First-principles data

compound, symmetry, method, remark, result
NiCN2, P63/mmc, DFT (PBEsol), not the ground state; doubtful, cell volume (8 atoms) 72.06 Å³
B2 AlRu, #221, r2SCAN+SOC, -, cell volume (Z = 1) 26.51 Å³; volume per atom 13.25 Å³
Y₃Ta₂N₅O₂, #139, r2SCAN meta-GGA, -, cell volume 319.1 Å³; number of atoms in the cell 24
AgBi₃, #166, r2SCAN+rVV10, -, cell volume (hexagonal axes) 350.4 Å³; number of atoms in the cell 12
Li3ScAs2, P-3m1, DFT (PBEsol), -, cell volume 93.49 Å³; number of formula units Z 1
BiMn₂O₆, #162, r2SCAN+U, -, cell volume (Z = 2) 200.3 Å³; volume per atom 11.13 Å³
Ni4AgAl5, P4/mmm, PET-OMat-S (machine-learned potential), -, cell volume (Z = 1) 129.0 Å³
Mo₃CoBC₂, #63, DFT (PBE), -, cell volume 280.3 Å³; number of atoms in the cell 28